First-principles data

crystal  symmetry  method  estimated lowest 4f→5d absorption energy of Ce³⁺ [eV]
Ba1 O4 Sc2  No. 15  r2SCAN+U ΔSCF, scaled to measurement  3.70